First-principles data

DFT-r2SCAN run on PbHg₂SeTe₂ in Cm, No. 8 finished: electron effective mass = 0.19 m0
DFT-PBEsol run on InGaAl₃N₅ in R3m, No. 160 finished: electron effective mass = 0.23 m0
r2SCAN+rVV10 run on RaGa₂Te₄ in I422, No. 97 finished: electron effective mass = 0.26 m0
DFT-r2SCAN run on Sr₅Ga₆O₁₄ in P2₁/c, No. 14 finished: electron effective mass = 0.38 m0
DFT-r2SCAN run on Sr3LaTa3O12 in R3m finished: electron effective mass = 1.60 m0
DFT-PBEsol run on KBrF₂ in P6₃/mmc, No. 194 finished: electron effective mass = 1.04 m0
r2SCAN+rVV10 run on C₃H₁₄F₅N in P-1, No. 2 finished: electron effective mass = 0.80 m0
r2SCAN+rVV10 run on In₂Ga₃As₃S₃ in Pmm2, No. 25 finished: electron effective mass = 0.14 m0